Crystal, Symmetry, Method, Result
Rh5PdSn3, No. 193, r²SCAN, average Rh Bader charge -0.45 e; average Pd Bader charge -0.23 e; average Sn Bader charge 0.82 e
Na2Ge3P3, No. 12, r²SCAN, average Na Bader charge 0.85 e; average Ge Bader charge 0.37 e; average P Bader charge -0.93 e
RaCaMgP2, No. 36, r2SCAN+rVV10, average Ra Bader charge 1.36 e; average Ca Bader charge 1.40 e; average Mg Bader charge 1.57 e; average P Bader charge -2.17 e
C7H3OClF2, No. 2, r2SCAN+rVV10, average C Bader charge 0.35 e; average H Bader charge 0.11 e; average O Bader charge -1.16 e; average Cl Bader charge -0.24 e; average F Bader charge -0.68 e
LaPt4Ga2Al, No. 166, r²SCAN, average La Bader charge 1.69 e; average Pt Bader charge -1.33 e; average Ga Bader charge 0.70 e; average Al Bader charge 2.22 e
C12H12Cl2N2O4S, No. 2, r2SCAN+rVV10, average C Bader charge 0.07 e; average H Bader charge 0.31 e; average O Bader charge -1.42 e; average N Bader charge -1.22 e; average S Bader charge 4.05 e; average Cl Bader charge -0.21 e
SrCuHg2F8, P-1, r2SCAN+U, average Sr Bader charge 1.73 e; average Cu Bader charge 1.42 e; average Hg Bader charge 1.36 e; average F Bader charge -0.73 e
Pd8AgBi2, No. 71, r²SCAN, average Pd Bader charge -0.18 e; average Ag Bader charge 0.12 e; average Bi Bader charge 0.65 e